DFT results

When AgHgGaTe₃ (Cm) is calculated with HSE06 with spin-orbit coupling, the HSE06 lowest direct band gap minus fundamental band gap, both including spin–orbit coupling is 0.00 eV.